{"formula": "tetragonal LaBiOSe2", "sg": "P4/nmm, #129", "xc": "the RPA on parting layers (on PBEsol's orbitals, with r2SCAN+rVV10's spacing and relaxation)", "RPA exfoliation energy [meV/Å²]": 34.8}